Simulation summary

| formula | symmetry | theory | formation energy [eV per atom] |
|---|---|---|---|
| KAlC2O6 | R-3 | r²SCAN | -2.13 |